Compound & Space group & Case & Functional & Remark & Result \\
\hline
Sn$_2$Pb$_3$STe$_4$ & C2/m & - & SevenNet-l3i5 (machine-learned potential) & without LO-TO splitting & highest Γ-point phonon frequency 159 1/cm \\
In3GaTe4 & I-42m & - & r²SCAN+rVV10 & - & intraband plasma frequency 0.45 eV; root-mean-square Fermi velocity 2.86 ×10⁵ m/s; product of electrical resistivity ρ and carrier mean free path λ 742 ×10⁻¹⁶ Ω m²; minimum plasma energy ħω_p 0.37 eV; ω$_p$,max 0.49 eV; resistivity × MFP along the best axis 634 ×10⁻¹⁶ Ω m² \\
KSrIrH$_6$ & F$\bar{4}$3m & - & r²SCAN & - & V/N 13 Å³/atom \\
In$_2$SiO$_5$ & Pnnm & - & r²SCAN & - & √⟨u²⟩ per Cartesian component for In at 0 K 0.034 Å; √⟨u²⟩ per Cartesian component for Si at 0 K 0.040 Å; √⟨u²⟩ per Cartesian component for O at 0 K 0.057 Å \\
Y$_2$CuAl$_3$ & P6$_3$/mmc & - & r²SCAN & - & V/N 19 Å³/atom \\
CsGaHP$_3$O$_{10}$ & P2/c & - & r²SCAN & - & C$_{46}$ -8.1 GPa \\
WCrP2 & Imm2 & - & r²SCAN & - & Néel temperature T$_N$ 777 K; mean-field transition temperature T$_{MF}$ 1230 K; Curie–Weiss temperature 938 K; magnon bandwidth W 692 meV; maximum magnon propagation speed 43 km s⁻¹; spin-wave velocity along the slowest direction 32 km s⁻¹ \\
CsZnScS$_3$ & Cmcm & - & HSE06 & - & computed band gap 3.2 eV \\
V$_4$WCr$_3$ & Pmmm & - & r²SCAN & - & mass per unit volume 8.58 g/cc \\
C$_{10}$H$_7$Br$_2$NO$_2$ & P$\bar{1}$ & - & r²SCAN+rVV10 & - & electron effective mass at 9° from the a axis 4.9 m_0; conduction-band effective mass 13° off the ac-plane normal 12 m_0; electron mass 18° off the ab-plane normal 28 m_0 \\
YAB (YAl$_3$(BO$_3$)$_4$) & - & - & SCAN, Reuss's bound, as under hydrostatic pressure & - & compression modulus 199 GPa \\
ordered LaCoSn$_{0.5}$Si$_{0.5}$ & P4mm & - & r²SCAN & - & d ln M/d ln V 1.26; bulk modulus B 59.7 GPa \\
Tl4MnSnF12 & R-3m & +1% biaxial strain in the (0001) plane & PBEsol & doubtful & m$_e$* 7.91 m_0 \\
V$_3$Pd$_5$ & Pbam & - & r²SCAN & - & formation enthalpy -0.3 eV per atom \\
Y$_2$TiPd$_6$ & P6/mmm & - & PBEsol & doubtful & magnetization M 0.1 Bohr magnetons per atom \\
C9H14CuF3O3S & P-1 & - & HSE06 & - & computed band gap 5.6 eV \\
CaAlSiH & P3m1 & hole carriers & HSE06 with spin–orbit coupling & - & Seebeck coefficient (1e+18 cm⁻³ doping, 300 K) 385 μV/K; Seebeck coefficient (1e+19 cm⁻³ doping, 300 K) 198 μV/K; Seebeck coefficient (1e+20 cm⁻³ doping, 300 K) 68 μV/K \\
TiPt$_9$Zn$_2$ & P4/mmm & - & r²SCAN & - & volume-normalized absorption cross section of a small nanosphere in water (400–700 nm) 9.8 μm²/μm³; volume-normalized absorption cross section of a small nanosphere in water (700–1350 nm) 3.5 μm²/μm³ \\
CuBe$_2$GaTe$_4$ & I$\bar{4}$2m & - & HSE06+D3 & - & computed minimum vertical gap between the valence and conduction bands 2.35 eV; computed energy gap including spin-orbit interaction 1.26 eV; mass per unit volume 5.80 g/cc; energy above the lowest-energy combination of other phases 19 meV per atom \\
Sc2TeSe2 & Immm & - & r²SCAN+rVV10 & - & √⟨u²⟩ per Cartesian component for Sc at 298 K 0.096 Å; √⟨u²⟩ per Cartesian component for Te at 298 K 0.137 Å; √⟨u²⟩ per Cartesian component for Se at 298 K 0.092 Å \\
MgNi$_3$Si$_2$ & P6/mmm & - & r²SCAN & - & Mg-site V$_{zz}$ 0.14 ×10²¹ V/m²; Mg quadrupolar asymmetry parameter η$_Q$ 0.00; magnitude of e²qQ/h at the Mg site 0.696 MHz; highest Mg NQR frequency 0.209 MHz; Ni-site V$_{zz}$ 3.69 ×10²¹ V/m²; Ni quadrupolar asymmetry parameter η$_Q$ 0.05 \\
Ta$_8$Nb & I4/mmm & - & r²SCAN & - & formation enthalpy 0.0 eV per atom \\
HfMnSi & Pnma & (101) surface, ending in HfSi over Hf & r²SCAN & - & surface energy σ 2.4 J/m2 \\
Sr$_2$Au$_4$In$_3$ & Cmce & - & r²SCAN & - & spectral width of the indefinite-permittivity range 0.00 eV; average interband ε₂ between 800 and 2500 nm 62 \\
Tm$_6$Zn$_{23}$ & Fm$\bar{3}$m & - & r²SCAN & - & V/N 17 Å³/atom \\
Ti$_6$Nb$_2$Al & C2/m & - & r²SCAN & metallic, and in good metals electrons carry most of the heat & bulk/shear modulus ratio 3.61; longitudinal elastic wave velocity (v$_l$) 5.71 km s⁻¹; speed of sound (transverse waves) 2.57 km s⁻¹; average sound speed v$_{avg}$ 2.90 km s⁻¹; Debye temperature (Θ$_D$) 334 K; lower limit of lattice thermal conductivity 0.91 W m-1 K-1 \\
CaNiRh2B & P4/mmm & - & r²SCAN & - & L* (CIELAB colour) 82; CIELAB a* (+ red, − green) -1; b* 0.00; CIELAB chroma 1 \\
B$_2$O$_3$-I & - & at T = 300 K & r²SCAN & - & median MFP of heat-carrying phonons 13 nm; median v$_g$ of heat-carrying phonons 3.6 km s⁻¹; τ$_{median}$ of heat-conducting phonons 4.5 ps \\
Mg$_3$SnTe$_4$ & I$\bar{4}$2m & - & r²SCAN & - & non-SOC r2SCAN band gap 1.16 eV \\
Cs3PuS3 & P-1 & - & r²SCAN+rVV10 & - & Pu-site μ$_{spin}$ magnitude (incl. SOC) 4.38 μB \\
ordered Ge$_{0.5}$Sn$_{0.5}$VC & P3m1 & lattice fixed to that of GeSi$_2$C$_2$Sn & r²SCAN & doubtful: the cells may be in different spin or electronic states, so their differences needn't come from the stated change & min. optical phonon freq. at Γ (imag. as negative) 57.96 1/cm \\
Rh$_4$IrGa$_5$ & P4/mmm & - & r²SCAN & - & average interband ε₂ between 800 and 2500 nm 19 \\